{"compound": "glassy 25.4Al₂O₃–45.1MgO–16.9SiO₂–12.5TiO₂ (mol%)", "method": "DFT (r2SCAN)", "remark": "a learned potential made the glass", "formation energy [eV atom⁻¹]": -3.032}
{"compound": "La8Zn2Ga", "space_group": "C2/m", "method": "DFT (r2SCAN)", "intensity reflection coefficient at 450 nm [%]": 66, "intensity reflection coefficient at 550 nm [%]": 69, "intensity reflection coefficient at 633 nm [%]": 67, "intensity reflection coefficient at 650 nm [%]": 67}
{"compound": "NaPr(SeO4)2", "space_group": "P-1", "system": "N on O's site, site 2i at 0.27 0.8 0.98", "method": "hybrid DFT (HSE06)", "remark": "further charges may be stable; 4f levels left out", "(3+/2+) charge transition level above the VBM [eV]": 1.33, "(3+/2+) charge transition level below the CBM [eV]": 4.45, "(2+/+) charge transition level above the VBM [eV]": 1.43, "(2+/+) charge transition level below the CBM [eV]": 4.35, "(+/0) charge transition level above the VBM [eV]": 3.06, "(+/0) charge transition level below the CBM [eV]": 2.72}
{"compound": "NdBi₂O₄Cl", "space_group": "P4/mmm", "system": "600 K", "method": "DFT (r2SCAN)", "frequency ω at which the normalized cumulative κ_L reaches 50% [1/cm]": 62, "frequency ω at which the normalized cumulative κ_L reaches 90% [1/cm]": 324}
{"compound": "Rb₂PbSb₂", "space_group": "Ibam", "method": "BEEF-vdW", "remark": "doubtful: the gap is so narrow that the bands may be inverted", "electron effective mass m* [m_0]": 1.21}
{"compound": "(101) Sc₃Rh₅B₂ surface", "space_group": "P4/mbm", "method": "DFT (r2SCAN)", "surface energy [J/m²]": 2.28}
{"compound": "AcSF", "space_group": "P4/nmm", "system": "F on S's site", "method": "hybrid DFT (HSE06)", "(+/0) charge transition level above the VBM [eV]": 2.89, "(+/0) charge transition level below the CBM [eV]": 0.02}
{"compound": "Sr2CoO4", "space_group": "Cmce", "method": "r²SCAN+U", "principal component of the electric field gradient at the strontium site [×10²¹ V/m²]": -1.18, "η_Q(Sr)": 0.00, "abs(C_Q) for Sr [MHz]": 8.73, "highest NQR transition frequency for Sr [MHz]": 1.45, "principal component of the electric field gradient at the cobalt site [×10²¹ V/m²]": 9.51, "η_Q(Co)": 0.35}
{"compound": "ordered Ga₀.₇₅Al₀.₂₅P", "space_group": "P4̄3m", "system": "electrons as charge carriers", "method": "r²SCAN + SOC", "thermopower at 900 K for a doping level of 1e+18 cm⁻³ [uV/K]": -683, "thermopower at 900 K for a doping level of 1e+19 cm⁻³ [uV/K]": -485, "thermopower at 900 K for a doping level of 1e+20 cm⁻³ [uV/K]": -292, "thermopower at 900 K for a doping level of 1e+21 cm⁻³ [uV/K]": -133}
{"compound": "glassy Zr₃₃.₃₃O₆₆.₆₇", "system": "point defect S_O, site-averaged", "method": "hybrid DFT (HSE06)", "remark": "this method failed its lab check; a learned potential made the glass", "effective electron–electron correlation energy U (charge state +1) [eV]": -1.29, "effective electron–electron correlation energy U (charge state 0) [eV]": 2.67}
{"compound": "K2B12H12", "space_group": "Fm-3", "system": "electrons", "method": "HSE06 + SOC", "thermopower at 900 K for a doping level of 1e+18 cm⁻³ [uV/K]": -567, "thermopower at 900 K for a doping level of 1e+19 cm⁻³ [uV/K]": -370, "thermopower at 900 K for a doping level of 1e+20 cm⁻³ [uV/K]": -184}
{"compound": "La2Ru4IrB4", "space_group": "Fmmm", "method": "DFT (r2SCAN)", "principal component of the electric field gradient at the lanthanum site [×10²¹ V/m²]": -22.5, "η_Q(La)": 0.89, "abs(C_Q) for La [MHz]": 112, "highest NQR transition frequency for La [MHz]": 22.0, "principal component of the electric field gradient at the boron site [×10²¹ V/m²]": 0.88}